Computed values

In experiments on Be1 Te1 (zincblende, F-43m), the hole mobility is 20 cm²/(V s) (298 K). Be1 Te1 (space group P63mc, No. 186) was studied in AMSET (r²SCAN's bands fitted to HSE06's, with spin-orbit coupling), where its hole mobility at 300 K (AMSET) equals 476 cm2/V·s, its maximum p-type power factor at 300 K from AMSET equals 20.5 μW/(cm K²), its Seebeck coefficient calculated with AMSET at 300 K and a hole concentration of 10¹⁹ cm⁻³ equals 244 μV/K, its figure of merit zT at 300 K and optimal hole doping, using an assumed value of κl equals 0.37, its hole drift mobility along the second-best axis at T = 300 K from AMSET equals 568 cm2/V·s and its Fröhlich scattering rate for holes in the pristine material at 300 K equals 6.4 per ps.